Computed values

crystal, space group, method, remark, result
ScTaInC, P-6m2, DFT (PBEsol), -, volume of the unit cell (Z = 2) 130.0 Å³; volume per atom 16.25 Å³
C8H9N3O2Se2, P-1, HSE06+D3(BJ), -, volume of the unit cell (48 atoms) 515.0 Å³
KLi(N3)2, I4/mcm, DFT (r2SCAN), -, volume of the unit cell 488.6 Å³; number of atoms in the cell 32; volume per atom 15.27 Å³
AuGaSSe, P3m1, PBE+D3(BJ), doubtful, volume of the unit cell (Z = 1) 95.42 Å³; volume per atom 23.86 Å³